PBE predicts that W4GaS8 [F-43m] has a cell volume V of 940.6 Å³ and a number of formula units Z of 4.